Calculated properties

CSiSn (I-4m2) | r²SCAN | volume of the unit cell (Z = 4) 201.5 Å³ | volume per atom 16.79 Å³